First-principles data

When Pd$_6$PtGa$_2$ intermetallic (space group Fmmm, No. 69) is calculated with DFT-r2SCAN, the computed band gap with spin-orbit coupling is 0.00 eV.

We ran DFT-r2SCAN on Ta$_5$Zn intermetallic (space group Cmmm, No. 65) and found that its computed band gap with spin-orbit coupling is 0.00 eV.

We ran DFT-HSE06 on K$_4$Y$_3$ScO$_8$ (potassium yttrium scandium oxide) (space group R$\bar{3}$m, No. 166) and found that its computed band gap with spin-orbit coupling is 5.46 eV.

We ran DFT-HSE06 on ScAsTe (space group P4/nmm) and found that its computed band gap with spin-orbit coupling is 0.00 eV.

We ran r2SCAN+rVV10 on Y6SnTe3S2 (space group C2/m) and found that its computed band gap with spin-orbit coupling is 0.00 eV.

We ran r2SCAN+rVV10 on InCr3VTe8 (space group R3m) and found that its computed band gap with spin-orbit coupling is 0.00 eV.

When NiIr4Ga3 (space group I4/mmm) is calculated with DFT-r2SCAN, the computed band gap with spin-orbit coupling is 0.00 eV.

When Mn$_2$Rh$_4$Ir$_3$ intermetallic (space group C2/m, No. 12) is calculated with DFT-r2SCAN, the computed band gap with spin-orbit coupling is 0.00 eV.

When MnNi$_4$Pt$_7$ intermetallic (space group P$\bar{1}$, No. 2) is calculated with DFT-r2SCAN, the computed band gap with spin-orbit coupling is 0.00 eV.

We ran r2SCAN+rVV10 on CuAlSe2 (space group I-42d) and found that its computed band gap with spin-orbit coupling is 1.50 eV. Experimentally, CuAlSe2 (I-42d) has a band gap of 2.65 eV (chalcopyrite, 110 K, direct).

We ran DFT-r2SCAN on Sr3CuAu (space group C2/m) and found that its computed band gap with spin-orbit coupling is 0.00 eV.

We ran r2SCAN+rVV10 on MnTi$_2$Te$_6$ (manganese titanium telluride) (space group P$\bar{3}$m1, No. 164) and found that its computed band gap with spin-orbit coupling is 0.00 eV.

We ran DFT-r2SCAN on La$_4$PtSn$_8$ intermetallic (space group Pmm2, No. 25) and found that its computed band gap with spin-orbit coupling is 0.00 eV.

When Ti$_2$WO$_6$ (titanium tungsten oxide) (space group P$\bar{3}$1m, No. 162) is calculated with DFT-r2SCAN, the computed band gap with spin-orbit coupling is 0.00 eV.

We ran DFT-r2SCAN on Pt$_2$AuGe$_4$ (platinum gold germanide) (space group C2/m, No. 12) and found that its computed band gap with spin-orbit coupling is 0.00 eV.

When Au2InSnBi (space group C2/m) is calculated with DFT-HSE06, the computed band gap with spin-orbit coupling is 0.00 eV.